Calculated properties

HSEsol gives Cl6CsInSn in P2_12_12_1 a total magnetic moment of 0.00 μB per formula unit.
PBEsol+U gives MnGeF4 in C2/c (remark: other calculations of this phase find no net moment) a total spin moment per formula unit of 5.00 μB.
DFT (r2SCAN) predicts that Be3O4Sr in P-62c has a total magnetic moment of 0.00 μB per formula unit.
r2SCAN+U gives Al2Mg3Ni2O8 in C2/m a total magnetic moment of 0.00 μB/formula unit.
r2SCAN+rVV10 gives Ba2BiInSe5 in Cmc2_1 a net moment of 0.00 μB per formula unit.
DFT (r2SCAN) gives AgO4S in Pnma a total magnetic moment of 0.00 μB/formula unit.
DFT (r2SCAN) predicts that SrRh2Cu in R3m has a total magnetic moment of 0.98 μB/formula unit.
DFT (r2SCAN) gives Bi12O20Th in I23 a magnetic moment of 0.00 μB/formula unit.
r2SCAN+rVV10 gives BiKMg2Se in P2/m a total spin moment per formula unit of 0.00 μB.
DFT (PBE) gives MnSbTe3 in C2/m a magnetic moment of 0.00 μB per formula unit.
B3LYP gives Ca3TbAlTi3O12 in Ibca (remark: 4f moments left out) a magnetic moment of 0.00 μB/formula unit.
DFT (r2SCAN) predicts that ErH5NiSr in P2_1/m (remark: 4f moments left out) has a net magnetic moment per formula unit of 0.00 μB.
DFT (PBEsol) gives I5RbSr2 in I4/mcm a net magnetic moment of 0.00 μB/formula unit.
hybrid DFT (HSE06) gives LaN3O3SrTa2 in P1 a net moment per formula unit of 0.00 μB.
r2SCANh predicts that Ca8ScIn15O32 in R-3m has a net moment of 0.00 μB per formula unit.
DFT (r2SCAN) gives Co8Fe4Ga3Ge in R-3m a total magnetic moment of 21.22 μB/formula unit.